{"formula": "Ba₃Sc₂O₅S", "sg": "P4/mmm", "xc": "r2SCAN", "volume of the unit cell [Å³]": 196.5, "number of atoms in the cell": 11}
{"formula": "Ti₂NiZn", "sg": "P4/mmm", "xc": "PBEsol", "volume of the unit cell (Z = 1) [Å³]": 55.95}